Calculations on C10H12AgN3O6 (P-1, No. 2) with r2SCAN+rVV10 yield a theoretical band gap of 2.65 eV. With r2SCAN, we obtain for As in place of Ge at the interface of PdGe(001) on Ge(111) (1.2×10¹⁴ per cm²) (remark: the Fermi level reaches a band edge; an idealized interface; this method failed its lab check) a shift of the electron barrier (doped less clean) of 0.09 eV. With r2SCAN, we obtain for the (011) surface of K2Dy(CO3)(PO4) (P21/m) a surface energy of 0.47 J/m². With r2SCAN, we obtain for Cu4 La3 Zn4 (Immm, no. 71) a plasma frequency of 3.46 eV, a rms Fermi velocity of 3.75 ×10⁵ m/s, a resistivity times mean free path of 16.6 ×10⁻¹⁶ Ω m², a lowest plasma frequency of 3.02 eV, a highest plasma frequency of 4.01 eV and a resistivity times mean free path along best axis of 13.0 ×10⁻¹⁶ Ω m². With r2SCAN+rVV10, we obtain for BaLaI5 (P21/m) a band centre from the valence band top (filled shells, I 5p) of -1.44 eV. With r2SCAN with HSE06 band edges, we obtain for Cl on S's site in sulvanite Cu3VS4 (P-43m) a transition level above valence band (+1/0) of 0.88 eV, a transition level below conduction band (+1/0) of 1.15 eV, a transition level above valence band (0/-1) of 1.75 eV and a transition level below conduction band (0/-1) of 0.29 eV. With r2SCAN, we obtain for Ca2 Mg1 Si2 (C2/m, no. 12) a mean Bader basin volume (Ca) of 15.4 Å³, a mean Bader basin volume (Mg) of 7.5 Å³ and a mean Bader basin volume (Si) of 39.3 Å³. With HSE06, we obtain for Mn1 O6 Ti2 Zn1 (R3, no. 146) a theoretical least direct gap of 3.43 eV. Calculations on Ir3 La2 Ni1 Si4 (P$\bar{4}$m2, no. 115) with r2SCAN yield a density of 9.78 g/cm³. With PBEsol+DMFT at 600 K with a fixed double counting, we obtain for Ge1 Pd1 Sc2 (P2$_{1}$/m, no. 11) a magnetic ions' share of the states at the poorer edge of the gap by DMFT, taken as 0 if there is no gap or a wide band sets it of 0.00 %. With r2SCAN+rVV10, we obtain for C1 La9 O4 Sb5 (P4/n, no. 85) a field gradient Vzz (O) of 0.88 ×10²¹ V/m², a field gradient's asymmetry (O) of 0.85, a quadrupole coupling size (O) of 0.544 MHz and a highest NQR line (O) of 0.147 MHz. With r2SCAN, we obtain for ScMn2Pd8 (C2/m) a formation energy of -0.54 eV per atom.